First-principles data

r2SCAN with spin–orbit coupling predicts that LaMg3Bi3 in R-3 (remark: The undoped crystal's own electrons and holes change the coefficient by 10 μV/K or more up to 10¹⁸ per cm³ at 600 K and up to 10¹⁹ at 900 K, and the second set's often at heavier doping and lower temperature too. Those values hang on the gap, and on giving electrons and holes the same relaxation time. r2SCAN usually makes a gap too narrow. HSE06 gives these bands a gap of 0.48 eV) has a undoped Seebeck coefficient with scattering by density of states (300 K) of 850 μV/K, a undoped Seebeck coefficient with scattering by density of states (600 K) of 445 μV/K and a undoped Seebeck coefficient with scattering by density of states (900 K) of 306 μV/K.
r2SCAN+rVV10 with HSE06 band edges predicts that substitutional N on the Te site (N(Te)) in AgZnInTe3 in Cm (site 2a at 0.17 0 0.94, in the growth that favours it most) has a formation energy with Fermi level at valence band top (charge 0) of 3.10 eV and a formation energy with Fermi level at valence band top (charge -1) of 3.13 eV.